First-principles data

NiPdTi₂ (space group Pm, monoclinic) / PBEsol / unit cell volume 56.49 Å³ / number of formula units Z 1 / volume per atom 14.12 Å³
TaSiC₂ (space group P6₃mc, hexagonal) / PBE / unit cell volume (8 atoms) 99.47 Å³